Computed values

## FeRhIr (space group Cmmm)
DFT (r2SCAN) results
volume of the conventional unit cell: 161.4 Å³
number of atoms in the cell: 12